{"compound": "AlBLi2S4", "space_group": "I-4", "method": "evGW0 from r²SCAN", "Eg^dir (evGW₀) [eV]": 5.10}
{"compound": "AlBaGaSe4", "space_group": "P4/nbm", "method": "evGW0 from r²SCAN", "Eg^dir (evGW₀) [eV]": 4.13}